{"formula": "ZrAsSe", "sg": "P4/nmm", "xc": "r²SCAN", "real part of the dielectric function at 633 nm": 7.9, "imaginary part of the relative permittivity at 633 nm": 12}
{"formula": "MgIn2GeN4", "sg": "I-42m", "xc": "OFR2", "harmonic mean of the directional hole effective masses [m₀]": 0.266}
{"formula": "La4Bi2Te3", "sg": "P-3m1", "xc": "r2SCAN+D4", "mass density [g cm⁻³]": 6.44, "decomposition energy ΔEd (compound minus competing phases) [meV/atom]": 123}
{"formula": "ScAgGa", "sg": "P-6m2", "case": "palladium at the silver position, 8.33% Pd substitution", "xc": "SOGGA", "DOS near EF (about ±0.4 eV) [states/eV per atom]": 0.621}
{"formula": "CaLaAsTe", "sg": "R3m", "case": "evaluated at temperature T = 600 K", "xc": "r2SCAN+rVV10", "50% quantile of the κL-weighted phonon frequency distribution [cm-1]": 55, "90% quantile of the κL-weighted phonon frequency distribution [cm-1]": 103}
{"formula": "BaPdPtAl2", "sg": "P4/nmm", "xc": "r²SCAN", "occupation n_5p per Ba atom": 5.9, "centre of gravity of the occupied Ba 5p states with respect to the Fermi energy [eV]": -13.29, "occupation n_4d per Pd atom": 9.4, "centre of gravity of the occupied Pd 4d states with respect to the Fermi energy [eV]": -3.52, "occupation n_5d per Pt atom": 9.2, "centre of gravity of the occupied Pt 5d states with respect to the Fermi energy [eV]": -3.53}
{"formula": "La4TiO4Se4", "sg": "C2/m", "xc": "r²SCAN", "shear modulus G [GPa]": 36.8, "E [GPa]": 93.9, "lateral contraction ratio ν": 0.27, "mass density [g cm⁻³]": 5.68, "bulk modulus B [GPa]": 68.2, "universal anisotropy factor AU": 0.39}
{"formula": "MgHfN2", "sg": "R-3m", "xc": "GW (G0W0 from r2SCAN)", "calculated E_gap [eV]": 2.36}
{"formula": "Mg2CdTe3", "sg": "Cc", "case": "magnesium-on-cadmium antisite, in the growth environment that most promotes this defect", "xc": "r2SCAN+rVV10 with HSE06 band edges", "defect formation energy of the +2 charge state for EF at the valence band edge [eV]": 0.87, "defect formation energy of the 0 charge state for EF at the valence band edge [eV]": 0.00}
{"formula": "LiSrBO3", "sg": "P2_1/c", "case": "evaluated at temperature T = 600 K", "xc": "r²SCAN", "cubic anharmonic force as a percentage of the harmonic force at classical thermal displacements": 21, "percentage contribution of four-phonon processes to the scattering of heat-carrying phonons": 14, "percent of lattice heat conduction due to interband phonon tunneling": 26}
{"formula": "CsTlTiTe3", "sg": "C2/c", "xc": "r2SCAN+rVV10", "nearest-neighbour bond length d(Ti–Te) [Å]": 2.59, "nearest-neighbour bond length d(Tl–Te) [Å]": 3.25, "nearest-neighbour bond length d(Cs–Te) [Å]": 3.79}
{"formula": "Cs3GaSe3", "sg": "C2/m", "xc": "r2SCAN+rVV10", "avg. Bader charge (Cs) [e]": 0.78, "avg. Bader charge (Ga) [e]": 1.05, "avg. Bader charge (Se) [e]": -1.13}